We ran r²SCAN+SOC on Rh4Zn3P (I4/mmm) and found that its average volume per atom is 13.0 Å^3/atom.
We ran r2SCAN on SrCuScSe3 (P21/m) and found that its shear modulus μ is 31.3 GPa, its Young's modulus is 78.9 GPa, its Poisson's ratio σ is 0.26, its density is 5.09 g cm⁻³, its incompressibility K is 53.9 GPa and its universal elastic anisotropy index is 0.53.
We ran HISS on ScYCSe (#187) (remark: without LO-TO splitting) and found that its highest Γ-point phonon frequency is 599 cm⁻¹.
When CaAuAl6 (P4/mmm) is calculated with r2SCAN, the mean net atomic charge of Ca from Bader analysis is 1.37 e, the mean net atomic charge of Au from Bader analysis is -3.66 e and the mean net atomic charge of Al from Bader analysis is 0.46 e.
We ran HSE06 on the Mg 2p3/2 XPS peak of MgSiAsP (#9) and found that its binding energy with respect to the top of the valence band is 49.12 eV.
When Aurivillius-phase W₂Bi₂O₉ (#60) is calculated with G₀W₀@r²SCAN, before the exciton, the calculated G0W0 band gap without excitonic effects is 3.88 eV.
When holes in Sr2ZnSbP (Cmc21) is calculated with HSE06 + spin-orbit coupling, the Seebeck coefficient at 900 K and a carrier concentration of 1e+18 cm⁻³ is 289 μV K⁻¹, the Seebeck coefficient at 900 K and a carrier concentration of 1e+19 cm⁻³ is 296 μV K⁻¹ and the Seebeck coefficient at 900 K and a carrier concentration of 1e+20 cm⁻³ is 134 μV K⁻¹.
We ran PBEsol on V₃HfSiC₂ (#63) and found that its D(E) averaged from about 0.4 eV below to about 0.4 eV above E_F is 0.601 states/eV per atom, its G_Hill is 105.9 GPa, its Hill-averaged Young's modulus is 273.8 GPa, its ν_H is 0.293, its longitudinal acoustic velocity (polycrystalline average) is 6.844 km s⁻¹ and its aggregate shear-wave velocity V_S is 3.705 km s⁻¹.
When barium pyroborate (#14) (at T = 300 K) is calculated with r2SCAN, the phonon frequency below which 50% of the heat is carried is 36 cm⁻¹ and the phonon frequency below which 90% of the heat is carried is 94 cm⁻¹.
We ran r2SCAN on neutral V_Mg in NiRh₂MgC (#123) (30-atom supercell) and found that its mean outward NN displacement Δr around the defect is -0.002 Å and its maximum atomic displacement in the host lattice is 0.027 Å.
When Al₇Ti (#225) (ε_biax = -1% in the (001) plane) is calculated with PBEsol+DMFT, the largest lasting magnetic moment of any d shell in the paramagnetic regime is 0.271 μ_B, the largest instantaneous d-shell magnetic moment is 1.703 μ_B and the quasiparticle mass renormalization is 1.101.
When the (100) surface of MgCd (Pmma) is calculated with r2SCAN, the surface energy is 0.58 J m⁻².
We ran r²SCAN+U on 3R-silver ferrite (at T = 300 K) and found that its 3rd-order/2nd-order force ratio in percent for thermal displacements with classical statistics is 19, its percent of heat-carrying phonon scattering due to four-phonon processes is 17 and its wave-like tunneling share of κ_L in percent is 1.
When Sn on Ti's site in TiSnO4 (Cm) (site 2a at 0 0 0, in the growth that favours it most) is calculated with r²SCAN with HSE06 band edges (remark: Its formation energy is below zero at every Fermi level, so either the crystal takes up this defect in bulk, or a competing phase that would limit it isn't listed), the energy of defect formation with the Fermi level at the gap centre is -0.11 eV.
When Ag₄SeF₃ (#139) is calculated with r2SCAN, the absorptive part of the interband relative permittivity at 3 eV is 1.9 and the absorptive part of the interband relative permittivity at 5 eV is 4.9.
When valence-band holes in strontium hexaboride (#221) is calculated with HSE06 + spin-orbit coupling, the Seebeck coefficient at 900 K and a carrier concentration of 1e+18 cm⁻³ is 12 μV K⁻¹, the Seebeck coefficient at 900 K and a carrier concentration of 1e+19 cm⁻³ is 224 μV K⁻¹, the Seebeck coefficient at 900 K and a carrier concentration of 1e+20 cm⁻³ is 251 μV K⁻¹ and the Seebeck coefficient at 900 K and a carrier concentration of 1e+21 cm⁻³ is 103 μV K⁻¹.
When AlBPSb (#6) is calculated with N12 (remark: doubtful: the k-mesh, or the interpolation on it, may be too coarse), the D(E) averaged from about 0.2 eV below to about 0.2 eV above E_F is 0.123 states/eV per atom.
When Sc₂Ba₂O₅ (#15) is calculated with r2SCAN, the stiffness matrix element C44 is 40.5 GPa, the stiffness matrix element C55 is 46.1 GPa, the stiffness matrix element C66 is 38.5 GPa, the stiffness matrix element C15 is 16.7 GPa, the stiffness matrix element C25 is 9.7 GPa and the stiffness matrix element C35 is 18.4 GPa.
We ran r2SCAN on Rh₂Mg₃Ca₂ (#12) and found that its stiffness matrix element C44 is 44.2 GPa, its stiffness matrix element C55 is 24.6 GPa, its stiffness matrix element C66 is 30.7 GPa, its stiffness matrix element C15 is -0.5 GPa, its stiffness matrix element C25 is 6.0 GPa and its stiffness matrix element C35 is 8.2 GPa.
When RuNa₃O₅ (#152) is calculated with HSE06, the max abs(m) in Ru atomic spheres is 0.46 μ_B.
We ran vdW-DF-cx on the (001) surface of AuCuIn (I4/mmm) (13.6 Å film) (remark: doubtful: it includes the strain energy of another functional's geometry) and found that its surface energy is 1.04 J m⁻².
We ran r²SCAN+rVV10 on Rb₅PTe (#123) and found that its energy separation between the two highest valence bands is 0.36 eV.
We ran LAK on AuCuTi (#191) ((1+1) SL) (remark: doubtful: it includes the strain energy of another functional's geometry) and found that its ΔE_f is -0.05 eV per atom.
When NiAs-type rhodium monotelluride is calculated with r2SCAN, the absorptive part of the interband relative permittivity at 3 eV is 7.1 and the absorptive part of the interband relative permittivity at 5 eV is 9.4.
We ran r²SCANh on PtSe (#131) and found that its calculated band gap E_g is 0.83 eV.
When BaCaLa2Ni (P4/mmm) is calculated with r2SCAN, the unscreened Drude plasma frequency ħω_p is 2.53 eV, the lowest of the three principal unscreened plasma energies is 2.20 eV, the lowest plasmon excitation energy is 9.46 eV, the Q_LSP (−ε′/ε″) at 633 nm is 0.34, the solar absorptance α_s (opaque) is 41 % and the visible light transmittance of a 10 nm film is 31 %.
When the (001) face of Ta₅C₃N₃ (#12) is calculated with PBEsol, the surface energy is 1.44 J m⁻².
When Sn₃Zn₄Ba (#123) is calculated with r2SCAN, the DOS(E_F) (with SOC) is 0.27 per eV per atom.
When InTiMoO6 (P42nm) is calculated with r²SCAN+U, the E above hull is 30 meV atom⁻¹ and the density is 5.70 g cm⁻³.
When SrPtSb-type PtBaAs is calculated with r²SCAN+rVV10, the absorptive part of the interband relative permittivity at 0.5 eV is 0.43, the absorptive part of the interband relative permittivity at 0.75 eV is 1.7, the absorptive part of the interband relative permittivity at 1 eV is 2.2, the absorptive part of the interband relative permittivity at 1.25 eV is 15, the absorptive part of the interband relative permittivity at 1.5 eV is 24 and the absorptive part of the interband relative permittivity at 2 eV is 7.1.
We ran r2SCAN on K₃TbP₂O₈ (#11) and found that its specific heat c_v at 298 K is 0.541 J/(g K).
We ran r2SCAN on HfNiSi (F-43m) (at 600 K) and found that its 3rd-order/2nd-order force ratio in percent for thermal displacements with classical statistics is 16, its percent of heat-carrying phonon scattering due to four-phonon processes is 7 and its wave-like tunneling share of κ_L in percent is 0.00.